First-principles data

When NaSiGe5 (space group Cmc21) is calculated with PBEsol, the unit-cell volume (Z = 4) is 596.8 Å³.
We ran LDA on rhombohedral GeSi5 (space group R32) and found that its cell volume V (hexagonal axes, 36 atoms) is 715.6 Å³.
When tetragonal BaSr3Rh4Co4Sn8 (space group I4mm) is calculated with HSE06, the conventional cell volume is 845.8 Å³, the number of formula units Z is 2 and the volume per atom is 21.15 Å³.
When Tl3NbO4 (space group Imm2) is calculated with PBEsol, the unit cell volume (Z = 2) is 333.6 Å³.